[derived from AMSET without the carriers' screening of phonons (r2SCAN's bands fitted to HSE06's, with spin-orbit coupling), and from the phonons' Boltzmann equation (r2SCAN)] delafossite CuInO2 (R-3m, #166): peak figure of merit with holes at 600 K for the lattice scaled from 300 K = 0.050
[derived from AMSET without the carriers' screening of phonons (r2SCAN's bands fitted to HSE06's, with spin-orbit coupling), and from the phonons' Boltzmann equation (r2SCAN)] Sr3BiN (Pm-3m, #221): peak figure of merit with holes at 600 K for the lattice scaled from 300 K = 0.176